Computed values

Crystal & Space group & System & Theory & Remark & Result \\
\hline
tetragonal Ge2 Pd1 Y1 Zn1 & I$\bar{4}$m2 & - & r²SCAN & metallic, and in good metals electrons carry most of the heat & Wiedemann–Franz estimate of κ$_e$ at T = 300 K 37 W m-1 K-1; Pugh's ductility index (B/G) 2.18; longitudinal speed of sound 4.83 km/s; v$_t$ 2.58 km/s; average sound speed v$_{avg}$ 2.88 km/s; Debye temp. 327 K; minimum lattice thermal conductivity 0.81 W m-1 K-1 \\
orthorhombic C2 Si1 Zr4 & Cmcm & - & r²SCAN & metallic, and in good metals electrons carry most of the heat & Wiedemann–Franz estimate of κ$_e$ at T = 300 K 16 W m-1 K-1; Pugh's ductility index (B/G) 1.64; longitudinal speed of sound 7.07 km/s; v$_t$ 4.10 km/s; average sound speed v$_{avg}$ 4.55 km/s; Debye temp. 535 K; minimum lattice thermal conductivity 1.3 W m-1 K-1 \\
Cu3Au-type MnNi$_3$ & - & - & r²SCAN & metallic, and in good metals electrons carry most of the heat & electronic contribution to the thermal conductivity (WF law, PBEsol, 300 K) 130 W m-1 K-1; Pugh's ductility index (B/G) 1.89; longitudinal speed of sound 6.14 km/s; v$_t$ 3.42 km/s; average sound speed v$_{avg}$ 3.81 km/s; Debye temp. 507 K; minimum lattice thermal conductivity 1.4 W m-1 K-1 \\
orthorhombic Ga1 Hf1 Mo1 & Imma & - & r²SCAN & metallic, and in good metals electrons carry most of the heat & Wiedemann–Franz estimate of κ$_e$ at T = 300 K 25 W m-1 K-1; Pugh's ductility index (B/G) 1.97; longitudinal speed of sound 5.09 km/s; v$_t$ 2.80 km/s; average sound speed v$_{avg}$ 3.12 km/s; Debye temp. 360 K; minimum lattice thermal conductivity 0.89 W m-1 K-1 \\
hexagonal Al3 Ge2 Mg3 Pd1 & P$\bar{6}$2m & - & r²SCAN & metallic, and in good metals electrons carry most of the heat & Wiedemann–Franz estimate of κ$_e$ at T = 300 K 57 W m-1 K-1; Pugh's ductility index (B/G) 1.83; longitudinal speed of sound 5.84 km/s; v$_t$ 3.28 km/s; average sound speed v$_{avg}$ 3.65 km/s; Debye temp. 419 K; minimum lattice thermal conductivity 1.0 W m-1 K-1 \\
orthorhombic Ru2 Si1 & Pnma & for T = 300 K & r²SCAN & metallic, and in good metals electrons carry most of the heat; the lattice part leaves out scattering by electrons, so may be too high & Wiedemann–Franz estimate of κ$_e$ at T = 300 K 19 W m-1 K-1; κ$_L$ 8.0 W m-1 K-1; isotopically pure lattice thermal conductivity 8.2 W m-1 K-1; κ$_{ph}$ with boundary scattering for 100 nm grains 5.5 W m-1 K-1; lattice component of thermal diffusivity 2.8 mm²/s; volumetric specific heat at constant volume 2.86 MJ/(m³ K); anharmonic phonon line width in % of frequency (heat-capacity-weighted average) 1.2 \\
tetragonal O5 Sc4 & I4/m & - & r²SCAN & metallic, and in good metals electrons carry most of the heat & Wiedemann–Franz estimate of κ$_e$ at T = 300 K 24 W m-1 K-1; Pugh's ductility index (B/G) 1.65; longitudinal speed of sound 8.65 km/s; v$_t$ 5.01 km/s; average sound speed v$_{avg}$ 5.56 km/s; Debye temp. 731 K; minimum lattice thermal conductivity 2.0 W m-1 K-1 \\
Zr3Al3C & Fd-3m & - & r²SCAN & metallic, and in good metals electrons carry most of the heat & electronic contribution to the thermal conductivity (WF law, PBEsol, 300 K) 5.1 W m-1 K-1; Pugh's ductility index (B/G) 1.60; longitudinal speed of sound 6.94 km/s; v$_t$ 4.06 km/s; average sound speed v$_{avg}$ 4.50 km/s; Debye temp. 521 K; minimum lattice thermal conductivity 1.3 W m-1 K-1 \\